Calculated properties

WC predicts that a neutral Li vacancy defect (site 5 of 5) in monoclinic lithium hexafluorovanadate(III) (60-atom cell) has a total spin magnetic moment of the cell of 11 μ_B and a maximum spin magnetic moment on a single atom of 1.388 μ_B. r2SCAN with HSE06 band edges predicts that S vacancy in cubic ZnIn2S4 [Fd-3m] (in the growth that favours it most) (remark: further charges may be stable) has a formation energy at the VBM for charge state +2 of -1.78 eV and a formation energy at the VBM for charge state 0 of 1.86 eV. PBEsol+DMFT predicts that BaMo2O4 [#141] (on the lattice of CaMo2O4) has a largest long-lived d-shell local moment in the paramagnetic state of 1.309 μ_B and a maximum equal-time d-shell moment of 1.971 μ_B. DFT-r2SCAN predicts that CmVS3 [#62] has a VBM-referenced center of mass of the occupied S 3p partial DOS of -3.33 eV.